First-principles data

* C4H12N6NiS2 [P21/c]: r2SCAN+rVV10 ΔEf -0.12 eV/atom